Computed values

r²SCAN+SOC predicts that Mg5Cu3 [Cmmm, #65] (same cell size and shape as Mg5Au3) has a DOS within ~0.2 eV of E_F of 0.295 states/eV per atom.
r²SCAN gives CaV2O6 [C2/c, #15] a principal component of the electric field gradient at the calcium site of -0.94 ×10²¹ V/m², a η of the EFG at Ca of 0.30, a magnitude of C_Q(Ca) of 0.927 MHz, a frequency of the uppermost Ca NQR line of 0.197 MHz, a principal component of the electric field gradient at the vanadium site of -3.21 ×10²¹ V/m² and a η of the EFG at V of 0.53.